DFT results

[DFT (r2SCAN)] Mg₃HfTiMnN₆ (space group C2): unit-cell volume (Z = 2) = 240.6 Å³
[r2SCAN+rVV10] Hf₃S₅Te (space group P3m1): cell volume V = 212.2 Å³, number of formula units Z = 1
[r2SCAN+rVV10] RbZnAlF6 (space group Pnma): volume of the unit cell (36 atoms) = 474.8 Å³
[PET-MAD-S 1.6 (machine-learned potential)] HfTiN (space group Cmmm): cell volume = 165.5 Å³, number of atoms in the cell = 12, volume per atom = 13.80 Å³
[DFT-PBEsol] Ru₇Co (space group P6̄m2): unit-cell volume = 103.9 Å³, number of atoms in the cell = 8
[hybrid DFT (HSE06)] Cs₂LiRhBr₆ (space group P3̄m1): volume of the conventional unit cell (10 atoms) = 330.7 Å³
[Stillinger-Weber (force field)] CdHgSeTe (space group P3m1): cell volume V (4 atoms) = 123.6 Å³
[DFT (r2SCAN)] Ti₄Cr (space group I4/m): cell volume V = 159.9 Å³, number of formula units Z = 2
[DFT (r2SCAN)] InSe (space group I4/mmm): volume of the unit cell = 200.5 Å³, number of atoms in the cell = 8
[DFT (r2SCAN)] Zr₂Mn₃Ru (space group P6₃/mmc): volume of the unit cell = 195.1 Å³, number of atoms in the cell = 12
[DFT (r2SCAN)] CaLa₃H₈ (space group Pm3̄m): conventional cell volume = 176.4 Å³, number of atoms in the cell = 12, volume per atom = 14.70 Å³
[SevenNet-l3i5 (machine-learned potential)] double perovskite Cs₂NaYI₆ (space group Fm3̄m): unit-cell volume = 1910 Å³, number of atoms in the cell = 40
[DFT-PBEsol] CoAu₃Ta₄ (space group P3̄m1): volume of the conventional unit cell (Z = 1) = 148.9 Å³
[DFT-PBEsol] SrBiBS₄ (space group C2/m): volume of the unit cell = 622.8 Å³, number of atoms in the cell = 28
[PET-OMAD-S (machine-learned potential)] TiCuPd (space group P6/mmm): cell volume V = 168.7 Å³, number of atoms in the cell = 12
[PBE+D3(BJ)] InGaAl₂Se₆ (space group P3̄m1): cell volume V (10 atoms) = 235.6 Å³
[DFT (r2SCAN)] Sr₂LaNbO₆ (space group P2₁): volume of the conventional unit cell (20 atoms) = 299.4 Å³
[MACE-MPA-0 (machine-learned potential)] BaSr₂PbO₅ (space group P4̄2m): volume of the conventional unit cell = 180.4 Å³, number of formula units Z = 1
[DFT (r2SCAN)] K₃O(NO₂) (space group I4cm): volume of the conventional unit cell = 531.2 Å³, number of formula units Z = 4
[DFT (r2SCAN)] TaRu₇ (space group P6̄m2): cell volume = 112.1 Å³, number of formula units Z = 1, volume per atom = 14.01 Å³
[r2SCAN+rVV10] Ba₂SiTe₄ (space group P2₁/m): unit-cell volume = 519.1 Å³, number of atoms in the cell = 14
[r2SCAN+rVV10] CsKIn₂F₆ (space group Cm): unit cell volume = 385.8 Å³, number of atoms in the cell = 20, volume per atom = 19.29 Å³
[SevenNet-l3i5 (machine-learned potential)] Hf₃ZrC₂ (space group Pm): volume of the unit cell = 102.8 Å³, number of formula units Z = 1
[vdW-DF-cx] Ba2Bi2Te5 (space group P-3m1): unit cell volume = 336.3 Å³, number of atoms in the cell = 9